DFT results

24R-carborundum (space group R3m, rhombohedral), C-site vacancy, site 3a at 0 0 0.24, in the growth that favours it most | r2SCAN with HSE06 band edges | charge-state +2 formation energy (E_F at the VB maximum) 0.81 eV | charge-state +1 formation energy (E_F at the VB maximum) 2.30 eV | charge-state 0 formation energy (E_F at the VB maximum) 4.10 eV | charge-state -1 formation energy (E_F at the VB maximum) 7.00 eV | charge-state -2 formation energy (E_F at the VB maximum) 10.06 eV
orthorhombic La2(SeO3)3 (lanthanum(III) selenite) (space group Pnma, orthorhombic), Y-on-La substitution, in the growth that favours it most | r2SCAN with HSE06 band edges (remark: further charges may be stable) | charge-state 0 formation energy (E_F at the VB maximum) 0.48 eV
monoclinic Sr3B6O11F2 (space group P21, monoclinic), La-on-Sr substitution, site 2a at 0.45 0.16 0.95, in the growth that favours it most | r2SCAN with HSE06 band edges | charge-state +1 formation energy (E_F at the VB maximum) -3.85 eV | charge-state 0 formation energy (E_F at the VB maximum) 1.86 eV | charge-state -1 formation energy (E_F at the VB maximum) 7.78 eV | charge-state -2 formation energy (E_F at the VB maximum) 15.09 eV | charge-state -3 formation energy (E_F at the VB maximum) 22.69 eV
apatite-type strontium vanadate fluoride, interstitial H, in the growth that favours it most | r2SCAN with HSE06 band edges (remark: further charges may be stable) | charge-state +1 formation energy (E_F at the VB maximum) -2.17 eV | charge-state 0 formation energy (E_F at the VB maximum) 1.92 eV | charge-state -1 formation energy (E_F at the VB maximum) 6.07 eV
cubic indium gallium phosphide (In3GaP4) (space group P-43m, cubic), Ga-on-In antisite defect, in the growth that favours it most | r2SCAN with HSE06 band edges | charge-state 0 formation energy (E_F at the VB maximum) 0.10 eV
alpha-stannous selenide (space group Pnma, orthorhombic), In-on-Sn substitution, in the growth that favours it most | r2SCAN+rVV10 with HSE06 band edges | charge-state +1 formation energy (E_F at the VB maximum) 0.40 eV | charge-state 0 formation energy (E_F at the VB maximum) 0.66 eV | charge-state -1 formation energy (E_F at the VB maximum) 0.99 eV
monoclinic K2ZrGe2O7 (space group C2/c, monoclinic), Zr-on-K antisite defect, in the growth that favours it most | r2SCAN with HSE06 band edges | charge-state -3 formation energy (E_F at the VB maximum) 18.12 eV
monoclinic barium indium oxide (BaIn2O4) (space group P21/m, monoclinic), N-on-O substitution, site 2e at 0.15 0.25 0.07, in the growth that favours it most | r2SCAN with HSE06 band edges (remark: further charges may be stable) | charge-state 0 formation energy (E_F at the VB maximum) 2.96 eV | charge-state -1 formation energy (E_F at the VB maximum) 4.77 eV
monoclinic lanthanum yttrium oxide (LaY3O6) (space group C2, monoclinic), F-on-O substitution, site 4c at 0.16 0.41 0.02, in the growth that favours it most | r2SCAN with HSE06 band edges (remark: further charges may be stable) | charge-state +1 formation energy (E_F at the VB maximum) -3.80 eV
orthorhombic CuP2Se (space group Pbca, orthorhombic), Cu-site vacancy, in the growth that favours it most | r2SCAN+rVV10 with HSE06 band edges | charge-state 0 formation energy (E_F at the VB maximum) 0.92 eV | charge-state -1 formation energy (E_F at the VB maximum) 0.98 eV
cubic Sr2NF (strontium nitride fluoride) (space group Fd-3m, cubic), S-on-N substitution, in the growth that favours it most | r2SCAN with HSE06 band edges (remark: further charges may be stable) | charge-state 0 formation energy (E_F at the VB maximum) 2.00 eV
cristobalite-type boron arsenate, interstitial H, in the growth that favours it most | r2SCAN with HSE06 band edges | charge-state +1 formation energy (E_F at the VB maximum) -2.31 eV | charge-state 0 formation energy (E_F at the VB maximum) 1.99 eV | charge-state -1 formation energy (E_F at the VB maximum) 6.34 eV
monoclinic RuPSe (space group P21/c, monoclinic), O-on-Se substitution, in the growth that favours it most | r2SCAN with HSE06 band edges (remark: further charges may be stable) | charge-state +2 formation energy (E_F at the VB maximum) 1.73 eV | charge-state +1 formation energy (E_F at the VB maximum) 2.05 eV | charge-state 0 formation energy (E_F at the VB maximum) 2.29 eV | charge-state -1 formation energy (E_F at the VB maximum) 2.80 eV | charge-state -2 formation energy (E_F at the VB maximum) 3.53 eV
triclinic cesium tin selenide (CsSnSe3) (space group P-1, triclinic), Cl-on-Se substitution, site 2i at 0.34 0.21 0.95, in the growth that favours it most | r2SCAN+rVV10 with HSE06 band edges | charge-state +1 formation energy (E_F at the VB maximum) -0.20 eV | charge-state -1 formation energy (E_F at the VB maximum) 2.92 eV
1T-HfS2 (space group P-3m1), interstitial S, in the growth that favours it most | r2SCAN+rVV10 with HSE06 band edges | charge-state +1 formation energy (E_F at the VB maximum) 1.46 eV | charge-state 0 formation energy (E_F at the VB maximum) 1.53 eV | charge-state -1 formation energy (E_F at the VB maximum) 4.07 eV | charge-state -2 formation energy (E_F at the VB maximum) 5.18 eV
orthorhombic barium indium phosphide (Ba2In5P5) (space group Pnma, orthorhombic), C-on-P substitution, site 4c at 0.3 0.25 0.12, in the growth that favours it most | r2SCAN+rVV10 with HSE06 band edges | charge-state 0 formation energy (E_F at the VB maximum) 2.77 eV | charge-state -1 formation energy (E_F at the VB maximum) 2.79 eV